Simulation summary

Task: estimate the HSE06+BSE result for CdHfF6 [Fm-3m].
Answer: binding energy E_bind of the lowest momentum-direct exciton 2.324 eV, lowest bright exciton energy 6.819 eV and refractive index at 589 nm including excitonic effects 1.505

Q: What does r²SCAN+rVV10 with HSE06 band edges give for SiC(110) (zinc blende type) covered by TiAl(101)?
A: The n-SBH is 0.46 eV.